Computed values

NiBa3C4 in C2/m was studied in DFT-r2SCAN, where its unscreened plasma energy of free electrons equals 2.72 eV, its least unscreened plasma energy over polarisations equals 2.11 eV, its lowest plasmon equals 10.09 eV, its sunlight absorbed by an opaque piece equals 63 %, its daylight through a 10 nm film equals 50 % and its width of hyperbolic range equals 0.00 eV.
Sc4PSe3 in I4/mmm was studied in DFT-r2SCAN, where its unscreened plasma energy of free electrons equals 4.60 eV, its least unscreened plasma energy over polarisations equals 2.42 eV, its lowest plasmon equals 18.25 eV, its plasmonic quality −ε1/ε2 at 633 nm equals 0.13, its sunlight absorbed by an opaque piece equals 48 % and its daylight through a 10 nm film equals 77 %.
Within DFT-r2SCAN, InZr5Sb2 in I4/mcm is found to have a unscreened plasma energy of free electrons of 2.64 eV, a least unscreened plasma energy over polarisations of 1.71 eV, a lowest plasmon of 16.61 eV, a plasmonic quality −ε1/ε2 at 633 nm of 0.01, a sunlight absorbed by an opaque piece of 47 % and a daylight through a 10 nm film of 31 %.
ordered NbSe1.5S0.5 in P3m1 was studied in r2SCAN+rVV10, where its unscreened plasma energy of free electrons equals 1.57 eV, its least unscreened plasma energy over polarisations equals 1.24 eV, its lowest plasmon equals 0.47 eV, its width of clear window above plasmon equals 0.50 eV, its sunlight absorbed by an opaque piece equals 66 % and its daylight through a 10 nm film equals 47 %.
Within DFT-r2SCAN, AlPt2LaSi in P4/nmm is found to have a unscreened plasma energy of free electrons of 4.60 eV, a least unscreened plasma energy over polarisations of 3.20 eV, a lowest plasmon of 15.31 eV, a plasmonic quality −ε1/ε2 at 633 nm of 0.36, a sunlight absorbed by an opaque piece of 40 % and a daylight through a 10 nm film of 41 %.
CuCo2S4 (copper cobalt sulfide) in Fd-3m was studied in DFT-r2SCAN, where its unscreened plasma energy of free electrons equals 2.53 eV, its lowest plasmon equals 4.94 eV, its width of clear window above plasmon equals 0.00 eV, its sunlight absorbed by an opaque piece equals 57 %, its daylight through a 10 nm film equals 26 % and its mean interband ε2 from 800 to 2500 nm equals 11.
Within DFT-r2SCAN, ordered Hf0.25Zr0.75N in R-3m is found to have a unscreened plasma energy of free electrons of 8.06 eV, a least unscreened plasma energy over polarisations of 7.62 eV, a lowest plasmon of 3.32 eV, a width of clear window above plasmon of 0.15 eV, a plasmonic quality −ε1/ε2 at 633 nm of 10 and a sunlight absorbed by an opaque piece of 10 %.
Within DFT-r2SCAN, ordered SrIn2Ga1.5Al0.5 in P-4m2 is found to have a unscreened plasma energy of free electrons of 3.88 eV, a least unscreened plasma energy over polarisations of 2.41 eV, a lowest plasmon of 11.77 eV, a sunlight absorbed by an opaque piece of 38 %, a daylight through a 10 nm film of 14 % and a width of hyperbolic range of 0.17 eV.
Within DFT-r2SCAN, Pd2YLa in P21/m is found to have a unscreened plasma energy of free electrons of 3.84 eV, a least unscreened plasma energy over polarisations of 2.96 eV, a lowest plasmon of 10.99 eV, a sunlight absorbed by an opaque piece of 45 %, a daylight through a 10 nm film of 31 % and a width of hyperbolic range of 0.00 eV.
Zr5Ga6 in Cmmm was studied in DFT-r2SCAN, where its unscreened plasma energy of free electrons equals 3.39 eV, its least unscreened plasma energy over polarisations equals 2.60 eV, its lowest plasmon equals 15.72 eV, its sunlight absorbed by an opaque piece equals 49 %, its daylight through a 10 nm film equals 30 % and its width of hyperbolic range equals 0.00 eV.
PtIrGe4 in I41/amd was studied in DFT-r2SCAN, where its unscreened plasma energy of free electrons equals 5.20 eV, its least unscreened plasma energy over polarisations equals 5.09 eV, its lowest plasmon equals 20.37 eV, its plasmonic quality −ε1/ε2 at 633 nm equals 0.39, its sunlight absorbed by an opaque piece equals 38 % and its daylight through a 10 nm film equals 30 %.
Within DFT-r2SCAN, LaRhCuAl2 in P4/nmm is found to have a unscreened plasma energy of free electrons of 3.94 eV, a least unscreened plasma energy over polarisations of 3.43 eV, a lowest plasmon of 13.19 eV, a plasmonic quality −ε1/ε2 at 633 nm of 0.34, a sunlight absorbed by an opaque piece of 38 % and a daylight through a 10 nm film of 27 %.
Within DFT-r2SCAN, Al8Mg in I4/mmm is found to have a unscreened plasma energy of free electrons of 10.41 eV, a lowest plasmon of 15.47 eV, a plasmonic quality −ε1/ε2 at 633 nm of 1.7, a sunlight absorbed by an opaque piece of 10 %, a daylight through a 10 nm film of 8 % and a width of hyperbolic range of 0.00 eV.
Bi2AuPd5 in Pmma was studied in DFT-r2SCAN, where its unscreened plasma energy of free electrons equals 4.47 eV, its least unscreened plasma energy over polarisations equals 3.55 eV, its plasmonic quality −ε1/ε2 at 633 nm equals 0.12, its sunlight absorbed by an opaque piece equals 39 %, its daylight through a 10 nm film equals 24 % and its width of hyperbolic range equals 0.00 eV.
Sn2Hf2Y2N in I4/mmm was studied in DFT-r2SCAN, where its unscreened plasma energy of free electrons equals 2.81 eV, its least unscreened plasma energy over polarisations equals 2.62 eV, its lowest plasmon equals 14.19 eV, its sunlight absorbed by an opaque piece equals 50 %, its daylight through a 10 nm film equals 28 % and its width of hyperbolic range equals 0.00 eV.
Zn2AuTi in F-43m was studied in DFT-r2SCAN, where its unscreened plasma energy of free electrons equals 4.32 eV, its lowest plasmon equals 13.46 eV, its sunlight absorbed by an opaque piece equals 49 %, its daylight through a 10 nm film equals 34 % and its mean interband ε2 from 800 to 2500 nm equals 22.